First-principles data

Within HSE06, CdSiP2 in I-42d is found to have a hole Fermi surface complexity factor (HSE06) of 1.0, a HSE06 hole effective mass along the lightest direction of 0.31 m0, a maximum effective mass of holes over all directions with the HSE06 hybrid functional of 0.55 m0, a HSE06 minimum direct VB1–VB2 splitting near the VBM of 0.20 eV, an assured valence-band Fermi surface complexity factor N$_{v}$*K* from HSE06 of 0.8 and an assured hole density-of-states effective mass (HSE06) of 0.42 m0.